Computed values

r²SCAN gives La3Mg3HfTaO12 [Ia-3] a unit cell volume of 2171 Å³, a number of formula units Z of 8 and a volume per atom of 13.57 Å³.